Calculated properties

Pmc21 ScAlN2(100) [wurtzite (11-20)] on Pnma Ca2Si(100) by r²SCAN+rVV10 => separation work 0.935 J/m^2, shortest nearest-neighbour distance across the interface 2.28 Å, interface dipole potential 0.925 eV
Ni (111) on top of N-ended tungsten carbide-type TaN (10−12) by r²SCAN+rVV10 => ideal work of separation (W_sep) 2.75 J/m^2, work of adhesion (limited to the metal's work of cohesion) 2.75 J/m^2, Young–Dupré contact angle 84 °, equilibrium interface separation deq 1.53 Å